Computed values

Formula, Space group, Theory, Result
Zr₃Ge₂SiN₈, "Pm, monoclinic", DFT (PBEsol), unit cell volume 199.5 Å³; number of atoms in the cell 14
ordered In₀.₇₅Ga₀.₂₅Se₀.₅S₀.₅, "R3m, rhombohedral", PET-OMat-S+D3(BJ) (machine-learned potential), "unit cell volume (hexagonal axes, 24 atoms) 635.6 Å³"
Cs₂NaIrF₆, "Fm3̄m, cubic", r2SCAN meta-GGA, unit cell volume (Z = 4) 669.6 Å³
Zn₃Cd₃Se₅Te, "C2/m, monoclinic", r2SCAN meta-GGA, unit cell volume (Z = 2) 539.9 Å³; volume per atom 22.50 Å³
ordered CsVTe₀.₅S₀.₅Se₂, "P1, triclinic", HSE06 hybrid DFT, unit cell volume (10 atoms) 329.0 Å³; volume per atom 32.90 Å³
Li₂H, "R3̄m, rhombohedral", r2SCAN meta-GGA, unit cell volume (hexagonal axes) 213.1 Å³; number of formula units Z 6
BaTaO₃, "Pm3̄m, cubic", PET-OMAD-S (machine-learned potential), unit cell volume (Z = 1) 67.65 Å³
Sr₃Y₂P₄, "Immm, orthorhombic", r2SCAN meta-GGA, unit cell volume (Z = 2) 538.6 Å³; volume per atom 29.92 Å³
Y₄PdAg₂Ga, "R3̄m, rhombohedral", r2SCAN meta-GGA, "unit cell volume (hexagonal axes, Z = 3) 550.6 Å³"
Li₄Zn₃S₅, "P4̄m2, tetragonal", r2SCAN meta-GGA, unit cell volume 415.9 Å³; number of formula units Z 2
BeSi2B2, I-42d, r2SCAN meta-GGA, unit cell volume (Z = 4) 212.4 Å³
MgGa₂, "R32, rhombohedral", PET-OMAD-S (machine-learned potential), "unit cell volume (hexagonal axes, 18 atoms) 330.1 Å³; volume per atom 18.34 Å³"
Ba2CdGe2O7, P-421m, PET-MAD-S 1.6 (machine-learned potential), unit cell volume (24 atoms) 414.6 Å³
TaWIr10, C2/m, r2SCAN-L, unit cell volume (Z = 2) 356.5 Å³; volume per atom 14.85 Å³
Ga₅AlN₆, "R3, rhombohedral", MACE-MPA-0+D3(BJ) (machine-learned potential), "unit cell volume (hexagonal axes, Z = 3) 405.4 Å³"
HfTiS₄, "P2₁, monoclinic", HSE06 hybrid DFT, unit cell volume 224.7 Å³; number of formula units Z 2
9R-ZnS, -, DFT-LDA, unit cell volume (hexagonal axes) 336.8 Å³; number of atoms in the cell 18
CdSnO3, Pnma, SevenNet-0 (machine-learned potential), unit cell volume (Z = 4) 253.6 Å³
Zn₃TeS₂, "Imm2, orthorhombic", r2SCAN meta-GGA, unit cell volume 267.4 Å³; number of atoms in the cell 12
tetradymite-type Bi₂Te₂Se, -, r2SCAN meta-GGA, unit cell volume (hexagonal axes) 517.2 Å³; number of formula units Z 3
KSCl₆, "R3̄m, rhombohedral", r2SCAN meta-GGA, unit cell volume (hexagonal axes) 613.9 Å³; number of formula units Z 3; volume per atom 25.58 Å³
ordered W₀.₅Mo₀.₅, "Fd3̄m, cubic", OFR2, unit cell volume (16 atoms) 249.8 Å³; volume per atom 15.61 Å³
SrV₂O₅, "Pmmn, orthorhombic", MACE-MPA-0 (machine-learned potential), unit cell volume (Z = 2) 230.3 Å³
CO₂, "P4₃2₁2, tetragonal", r2SCAN meta-GGA, unit cell volume (12 atoms) 90.36 Å³